- LiTlTi4P6O24 in R-3, #148, gap: HSE06, wavelength: 589, thickness: 500: r2SCAN with independent particles and HSE06's gap, at long wavelengths zero-frequency IPA refractive index n(0) 1.88, zero-frequency birefringence at the independent-particle level 0.037
- CsSb2F7 in C2/c, #15, gap: HSE06, wavelength: 589, thickness: 500: r2SCAN with independent particles and HSE06's gap, at long wavelengths zero-frequency IPA refractive index n(0) 1.62, zero-frequency birefringence at the independent-particle level 0.066